1. zinc metavanadate in C2/m: BLYP unit cell volume (Z = 2) 248.7 Å³, volume per atom 13.82 Å³
2. LiTl2YF6 in Fm-3m: r²SCAN+rVV10 cell volume 603.2 Å³, number of atoms in the cell 40, volume per atom 15.08 Å³